Simulation summary

With r2SCAN, we obtain for Ni3Mo2Mg in P4/mmm, tetragonal a unit-cell volume (Z = 1) of 78.49 Å³ and a volume per atom of 13.08 Å³.

With BEEF-vdW, we obtain for Sn2Sb2Se5 in Cm a unit-cell volume (18 atoms) of 547.7 Å³.

With r2SCAN, we obtain for Pd5Te in C2/m, monoclinic a unit-cell volume of 389.5 Å³, a number of formula units Z of 4 and a volume per atom of 16.23 Å³.

Calculations on MnNd4OSe6 in P6_3mc, hexagonal with r2SCAN yield a volume of the conventional unit cell (24 atoms) of 567.8 Å³.

Calculations on NaAuBaTe2 in P2/c with optPBE-vdW yield a cell volume of 365.3 Å³, a number of atoms in the cell of 10 and a volume per atom of 36.53 Å³.

With MACE-MPA-0 (machine-learned potential), we obtain for ordered Sn0.4Si0.6 in Imm2, orthorhombic a unit cell volume (20 atoms) of 516.7 Å³.

With PET-OMAD-S (machine-learned potential), we obtain for gamma-zirconium monohydride a cell volume V of 50.82 Å³ and a number of formula units Z of 2.

With MACE-MPA-0 (machine-learned potential), we obtain for Ge2AlTaO6 in P4/mmm a unit cell volume (Z = 1) of 119.5 Å³.

Calculations on VAuF6 in P4_2/mcm, tetragonal with PBE+U yield a volume of the unit cell of 227.8 Å³ and a number of formula units Z of 2.

Calculations on LaScGeTe in P42/mmc with r2SCAN yield a volume of the conventional unit cell (16 atoms) of 457.0 Å³.

With LDA, we obtain for YNb2Ge2 in I4/mmm a unit cell volume (Z = 2) of 188.2 Å³ and a volume per atom of 18.82 Å³.

With r2SCAN+rVV10, we obtain for Ca2C3 in Pa-3, cubic a cell volume V (Z = 4) of 328.2 Å³ and a volume per atom of 16.41 Å³.

With r2SCAN+U, we obtain for NiSr3Ge2O8 in P-3m1, trigonal a unit-cell volume of 188.4 Å³, a number of atoms in the cell of 14 and a volume per atom of 13.46 Å³.

With GFN1-xTB (tight binding), we obtain for zinc blende indium nitride a cell volume of 139.3 Å³ and a number of formula units Z of 4.

With r2SCAN+D3(BJ), we obtain for Ga3Ca2Ge in Cm, monoclinic a unit cell volume (Z = 2) of 248.8 Å³.

Calculations on Ac11RaSb4Te8 in P4/mmm, tetragonal with r2SCAN+rVV10 yield a unit cell volume of 919.7 Å³ and a number of atoms in the cell of 24.